Computed values

Within r2SCAN+D4, UO₂(SeO₄) (uranyl selenate) (P1̄) is found to have a unit-cell volume (16 atoms) of 266.6 Å³.

Ta₂O₅ (tantalum pentoxide) (Cm) was studied in r²SCAN, where its cell volume V equals 1828 Å³ and its number of atoms in the cell equals 140.